Rb4CdPu3O12 (Im-3m) by r²SCAN+U -> occupation n_4p per Rb atom 5.9, occupied Rb 4p band centre relative to the VBM -9.19 eV, occupation n_4d per Cd atom 9.9, occupied Cd 4d band centre relative to the VBM -7.46 eV, occupation n_6d per Pu atom 1.6, occupied Pu 6d band centre relative to the VBM -3.39 eV
PtAgZn2 (Pmmm, No. 47) by r²SCAN -> occupation n_5d per Pt atom 9.3, Pt 5d-band center vs. E_F (occupied states) -3.53 eV, occupation n_4d per Ag atom 9.9, Ag 4d-band center vs. E_F (occupied states) -5.45 eV, occupation n_3d per Zn atom 10, Zn 3d-band center vs. E_F (occupied states) -7.72 eV
TlCdO(PO4) (C2/c) by r²SCAN -> occupation n_3p per P atom 1.1, occupied P 3p band centre relative to the VBM -4.95 eV, occupation n_2p per O atom 5.0, occupied O 2p band centre relative to the VBM -2.72 eV
BiCdO2I (P21/m, No. 11) by r²SCAN+rVV10 -> occupation n_2p per O atom 5.1, occupied O 2p band centre relative to the VBM -2.72 eV, occupation n_5p per I atom 5.5, occupied I 5p band centre relative to the VBM -1.57 eV
Sc3Ru3BP2 (P-62m) by r²SCAN -> occupation n_3p per P atom 3.8, P 3p-band center vs. E_F (occupied states) -4.06 eV
ZrMnGa5 (P4/mmm, No. 123) by r²SCAN -> occupation n_4d per Zr atom 3.3, Zr 4d-band center vs. E_F (occupied states) -2.68 eV, occupation n_3d per Mn atom 5.9, Mn 3d-band center vs. E_F (occupied states) -2.07 eV, occupation n_4s per Ga atom 1.1, Ga 4s-band center vs. E_F (occupied states) -6.68 eV
K2HfGe2O7 (C2/c, No. 15) by r²SCAN -> occupation n_4p per Ge atom 1.0, occupied Ge 4p band centre relative to the VBM -3.62 eV, occupation n_2p per O atom 5.1, occupied O 2p band centre relative to the VBM -1.80 eV
TiVMnFe (F-43m, No. 216) by r²SCAN -> occupation n_3d per Ti atom 3.0, Ti 3d-band center vs. E_F (occupied states) -1.90 eV, occupation n_3d per V atom 3.9, V 3d-band center vs. E_F (occupied states) -2.13 eV, occupation n_3d per Mn atom 5.9, Mn 3d-band center vs. E_F (occupied states) -2.21 eV